Simulation summary

Mo4STe7 in P3m1 / HSE06 (remark: doubtful: it includes the strain energy of another functional's geometry) / formation enthalpy: -0.34 eV atom⁻¹
Mg15Zn in P-6m2 / r2SCAN / formation enthalpy: 0.00 eV atom⁻¹
BaNiSn2 in R-3m / r2SCAN / formation enthalpy: -0.49 eV atom⁻¹
NbCdBr4 in C2/m / HSE06+D3(BJ) / formation enthalpy: -0.85 eV atom⁻¹